Computed values

* Sr3Ir2O7 in I4/mmm: r²SCAN average Bader volume of Sr 16.2 Å³, average Bader volume of Ir 11.4 Å³, average Bader volume of O 12.5 Å³
* Ca3CuGa3Sn2 in P-62m: r²SCAN computed Eg (with SOC) 0.00 eV
* Bi2Cu2O2TeSe in P4mm, electrons: HSE06 + spin-orbit coupling highest power factor normalised by the relaxation time at 600 K with a Seebeck coefficient of magnitude no less than 100 microvolts per K 11 ×10¹⁰ W/(m K² s), highest power factor normalised by the relaxation time at 900 K with a Seebeck coefficient of magnitude no less than 100 microvolts per K 46 ×10¹⁰ W/(m K² s)
* Na2PaUS6 in P2_1/c: HSE06 computed band-gap energy 2.23 eV
* WMo3Se4S4 in P3m1: r²SCAN+rVV10 formation energy from the elements -0.84 eV per atom
* CsTl2AsO4 in Imm2: r²SCAN shortest As–O distance 1.70 Å, shortest Tl–O distance 2.50 Å, shortest Cs–O distance 2.98 Å
* AgAlTe2 (101) (I-42d) covered by Lu2SiO5 (10-1) (C2/c): r²SCAN+rVV10 work of separation per unit area 0.67 J m-2, closest atomic contact across the interface 1.77 Å, interface dipole potential -0.49 eV
* La2Pd2GeAs in P-6m2, P = 1 GPa: r²SCAN lowest zone-center optical phonon frequency (negative if imaginary) 45.59 cm⁻¹
* Mg4AuTl in I422: PBEsol lowest zone-center optical phonon frequency (negative if imaginary) 49.23 cm⁻¹
* Y4ZnC2Bi in P-6m2: r²SCAN magnetic moment per atom 0.15 μB/atom
* Ge(SO4)2 in C2/c: r²SCAN+rVV10 energy above the convex hull 67 meV atom⁻¹, cohesive energy of the solid 4.37 eV per atom, D_calc 3.11 g/cm3; vs experiment: Ge(SO4)2 (phase not stated): density = 3.92 g/cm³
* alpha-PbO in P4/nmm, Tl on Pb's site: HSE06 (remark: further charges may be stable) (+1/0) defect level above the top of the valence band 0.17 eV, (+1/0) defect level below the bottom of the conduction band 1.79 eV, (0/-1) defect level above the top of the valence band 0.37 eV, (0/-1) defect level below the bottom of the conduction band 1.59 eV
* MgAlNS in P4/mmm: RPA@r²SCAN formation energy from the elements -0.87 eV per atom
* V3O5F in Pm: r²SCAN+U effective mass of holes at 13° to the a-axis 2.2 mₑ, effective mass of holes in the b direction 4.0 mₑ, effective mass of holes at 13° to the ab-plane normal 5.0 mₑ
* C18H14F4N2O2 in P-1: r²SCAN+rVV10 Vzz at the O nucleus 15.7 ×10²¹ V/m², EFG asymmetry (O) 0.53, modulus of the oxygen nuclear quadrupole coupling e²Qq/h 9.74 MHz, frequency of the uppermost O NQR line 2.79 MHz, Vzz at the N nucleus -7.87 ×10²¹ V/m², EFG asymmetry (N) 0.19
* Ti2Ni3 in Cmcm: PBEsol computed band-gap energy 0.00 eV